{"compound": "YRhB2O6", "space_group": "C2/c", "method": "r2SCAN", "density ρ [g/cm³]": 5.59, "energy above the convex hull of competing phases [meV per atom]": 63, "cohesive energy [eV/atom]": 6.40}